compound, space group, theory, molar heat capacity at constant volume at 50 K [J/(mol K)], molar heat capacity at constant volume at 100 K [J/(mol K)], molar heat capacity at constant volume at 200 K [J/(mol K)], molar heat capacity at constant volume at 298 K [J/(mol K)], molar heat capacity at constant volume at 600 K [J/(mol K)], molar heat capacity at constant volume at 1000 K [J/(mol K)]
monoclinic Mn(SeO3)2, P21/c, r2SCAN+U, 25.2, 64.8, 125.1, 162.0, 204.3, 216.9
orthorhombic Sn3GeO8, Immm, r2SCAN meta-GGA, 23, 79, 167, 217, 274, 289
triclinic BaSi7P10, P1, r2SCAN meta-GGA, 63, 164, 302, 367, 425, 441
ThRh2Si2, I4/mmm, r2SCAN meta-GGA, 28.0, 65.5, 101.0, 113.0, 121.5, 123.5